Task: estimate the r²SCAN result for rhombohedral potassium thulium sulfide KTmS2 [R-3m, #166].
Answer: unit-cell volume (hexagonal axes, 12 atoms) 300.2 Å³

Task: estimate the PBE+D3 result for hexagonal InPGe [P63/mmc, #194].
Answer: cell volume (Z = 2) 134.5 Å³

Task: estimate the r²SCAN result for LiBeAs [P4/nmm].
Answer: unit cell volume 86.45 Å³, number of atoms in the cell 6 and volume per atom 14.41 Å³

Task: estimate the GGA-PBEsol result for tetragonal calcium lead titanium oxide CaPbTi2O6 [P4/mmm, #123].
Answer: cell volume 117.5 Å³ and number of formula units Z 1

Q: What does rVV10 give for monoclinic GaMoOCl4 [C2, #5]?
A: The conventional cell volume (Z = 2) is 321.1 Å³ and the volume per atom is 22.94 Å³.

Q: What does PET-MAD-S 1.6 (machine-learned potential) give for monoclinic ordered Hg0.375Zn0.625Se [Pm, #6]?
A: The volume of the conventional unit cell (16 atoms) is 403.2 Å³.

Q: What does HSEsol give for orthorhombic rubidium lutetium hafnium oxide RbLuHfO4 [Pbcm, #57]?
A: The unit cell volume (28 atoms) is 497.8 Å³.

Q: What does GGA-PBE give for BiSb7 [R3m]?
A: The conventional cell volume (hexagonal axes, Z = 3) is 785.0 Å³ and the volume per atom is 32.71 Å³.